[r2SCAN+rVV10] SbSe2 (P-3m1): incompressibility = 32 GPa
[r2SCAN] Ga2 Nb1 Zn1 (I-4m2, tetragonal): incompressibility = 133 GPa
[r2SCAN] ordered Hf0.25Ti0.75Mn2 (P3m1, trigonal): incompressibility = 88 GPa
[r2SCAN] Al1 Ru5 Sc4 (P4/mmm, tetragonal): incompressibility = 160 GPa
[r2SCAN] Cr1 Rh2 Ru2 (R-3m, rhombohedral): incompressibility = 253 GPa
[CAM-B3LYP] Au1 Ba2 Li1 O4 (P4/mmm, tetragonal): incompressibility = 86 GPa
[PBEsol] ordered ScP0.5Sb0.5 (P63/mmc, hexagonal), fixed Sc2PBi cell: incompressibility = 74 GPa
[PBEsol] Fe2 Hf1 O6 Pb1 (Amm2, orthorhombic) (remark: not the ground state): incompressibility = 62 GPa
[r2SCAN] LiMgAl3H12 (P21/c): incompressibility = 12 GPa
[r2SCAN] Cr4 Nb1 W1 (F-43m, cubic): incompressibility = 266 GPa
[PBEsol] O8 P2 Sr1 V1 (C2/m, monoclinic): incompressibility = 72 GPa
[r2SCAN] Ga6 Ir1 Y1 (P4/mmm, tetragonal): incompressibility = 98 GPa
[HISS+SOC] Ag2 Au1 F6 Li3 (C2/m, monoclinic): incompressibility = 54 GPa
[r2SCAN+rVV10] Rb2 Sb4 Zn5 (Cmcm, orthorhombic): incompressibility = 40 GPa
[PET-MAD-S 1.6 (machine-learned potential)] K1 Sb1 Se1 Te1 (R3m, rhombohedral): incompressibility = 29 GPa
[PET-OMat-S (machine-learned potential)] Ni1 Rh4 (I4/m, tetragonal): incompressibility = 238 GPa
[PET-OMAD-S (machine-learned potential)] Al5 As2 N2 Sb1 (R3m, rhombohedral): incompressibility = 78 GPa
[r2SCAN] Mg3Rh4As (I4/mmm): incompressibility = 151 GPa
[r2SCAN] Cu5 Ge1 Pd4 (P4/m, tetragonal): incompressibility = 170 GPa
[r2SCAN] SrPdAuSi2 (I-4m2): incompressibility = 101 GPa
[r2SCAN] Al3 Mn1 Y2 (P63/mmc, hexagonal): incompressibility = 79 GPa
[r2SCAN] CaMg2Pt2 (P4/mbm): incompressibility = 97 GPa
[r2SCAN] Cu2 Nb8 O21 (C2/m, monoclinic): incompressibility = 225 GPa
[r2SCAN] MgZrPd2Al2 (P-3m1): incompressibility = 119 GPa
[r2SCAN] Cd1 Hg2 S4 Zn1 (I-42m, tetragonal): incompressibility = 64 GPa
[PBEsol] CaLaSi2 (Cmcm): incompressibility = 58 GPa
[r2SCAN] HfNi4Pd (F-43m): incompressibility = 209 GPa
[r2SCAN] CuScSnS3 (Cmc21): incompressibility = 45 GPa
[r2SCAN] Ga1 Rh2 Zn6 (C2/m, monoclinic): incompressibility = 135 GPa
[r2SCAN] ordered Mg0.75Cd0.25S (Pmn21, orthorhombic): incompressibility = 60 GPa
[r2SCAN] Au5 Ca4 Si2 (P2/m, monoclinic): incompressibility = 62 GPa
[r2SCAN] La2 Si3 Zn5 (P4mm, tetragonal): incompressibility = 87 GPa